Calculated properties

Ca3MgN2 in C2/m by r2SCAN+rVV10 -> exfoliation energy 67.8 meV/Å², exfoliation energy 235 meV/atom, exfoliation energy from a better stacking 68.9 meV/Å², layer states at Fermi level 0.45 per eV per atom, layer work function 3.51 eV
Nb2SiS10 in P21212 by r2SCAN+rVV10 -> exfoliation energy 15.1 meV/Å², exfoliation energy 53 meV/atom, layer ionisation energy 6.14 eV, layer electron affinity 5.57 eV
GeP2Se6 in R3 by r2SCAN+rVV10 -> exfoliation energy 17.8 meV/Å², exfoliation energy 67 meV/atom, layer ionisation energy 5.97 eV, layer electron affinity 5.04 eV
Sn₃S₄ in C2/m, no. 12 by r2SCAN+rVV10 -> exfoliation energy 25.4 meV/Å², exfoliation energy 103 meV/atom, layer ionisation energy 5.56 eV
MoSe₂ in P6₃/mmc, no. 194 by r2SCAN+rVV10 -> exfoliation energy 22.8 meV/Å², exfoliation energy 72 meV/atom, layer ionisation energy 5.59 eV, layer electron affinity 4.02 eV, layer thickness between outermost nuclei 3.31 Å
Sb2Te2S in R-3m by r2SCAN+D4 -> exfoliation energy 16.0 meV/Å²
MnCrS₄ in P2/m, no. 10 by r2SCAN+rVV10 -> exfoliation energy 25.9 meV/Å², exfoliation energy 85 meV/atom, layer states at Fermi level 0.38 per eV per atom, layer work function 6.37 eV, layer net moment 5.15 μB per formula unit
NbSe₂ in R3m, no. 160 by r2SCAN+rVV10 -> exfoliation energy 22.1 meV/Å², exfoliation energy 77 meV/atom, layer ionisation energy 5.61 eV, layer electron affinity 5.52 eV
CaAl₆(SO₄)₄(OH)₁₂ in R3̄m, no. 166 by r2SCAN+rVV10 -> exfoliation energy 52.3 meV/Å², exfoliation energy 43 meV/atom, exfoliation energy without relaxing the layer 79.0 meV/Å², layer ionisation energy 9.07 eV
TiV₃Se₈ in R3̄m, no. 166 by r2SCAN+rVV10 -> exfoliation energy 20.8 meV/Å², exfoliation energy 70 meV/atom, exfoliation energy from a better stacking 22.9 meV/Å², layer states at Fermi level 0.18 per eV per atom, layer work function 5.58 eV
Zr₃TiS₈ in R3̄m, no. 166 by r2SCAN+rVV10 -> exfoliation energy 16.4 meV/Å², exfoliation energy 62 meV/atom, exfoliation energy from a better stacking 18.7 meV/Å², layer ionisation energy 6.64 eV, layer electron affinity 5.63 eV
NaV3Br8 in R-3m by r2SCAN+U+rVV10 -> exfoliation energy 12.7 meV/Å², exfoliation energy 55 meV/atom, layer work function 6.02 eV, layer net moment 8 μB per formula unit
NiSnSe₄ in C2/m, no. 12 by r2SCAN+rVV10 -> exfoliation energy 26.6 meV/Å², exfoliation energy 104 meV/atom, layer ionisation energy 5.69 eV, layer electron affinity 5.40 eV
BiI₃ in P3̄1m, no. 162 by r2SCAN+rVV10 -> exfoliation energy 11.5 meV/Å², exfoliation energy 70 meV/atom, exfoliation energy from a better stacking 12.0 meV/Å²
AlCrCl₆ in C2, no. 5 by r2SCAN+U+rVV10 -> exfoliation energy 12.5 meV/Å², exfoliation energy 48 meV/atom, layer ionisation energy 7.86 eV, layer electron affinity 4.88 eV